Calculated properties

Al1 Y3 [No. 221], (111) surface plane, 5.4 Å thick film by LDA => work function 3.62 eV
ScZr2Fe, (001) film, about 8 Å thick (on the ordered crystal's own axes) by HSE06 => work function 3.55 eV
BiPd2Te2 [P63/mmc], (0001) surface by r2SCAN => work function 5.03 eV
Al4 Mo2 Tb1 [No. 139], (321) surface plane by r2SCAN => work function 3.94 eV
P7 Pd9 Zr5 [No. 38], (011) surface plane, outermost layer Zr, subsurface PdP (out of ZrPdP) and P by r2SCAN => work function 3.61 eV
pyrite-type CuSe<sub>2</sub>, (100) surface plane by r2SCAN => work function 5.17 eV
tetragonal WSi<sub>2</sub>, (110) surface plane, outermost layer WSi<sub>2</sub>, subsurface WSi<sub>2</sub> by r2SCAN => work function 4.22 eV [measured: WSi2 (I4/mmm): work function 4.62 eV]
Ag3Cd3In [Ama2], (010) surface by PBEsol => work function 4.32 eV